Calculations on Zr4C3 (space group C2/m) with DFT-r2SCAN yield a plasma energy ħω_p of 2.45 eV, a Fermi velocity v_F (rms) of 3.70 ×10⁵ m/s, a figure of merit ρ_0λ of 32.1 ×10⁻¹⁶ Ω m², a lowest Drude plasma frequency of 1.76 eV, an ω_p,max of 2.96 eV and a ρλ product along the best axis of 22.5 ×10⁻¹⁶ Ω m².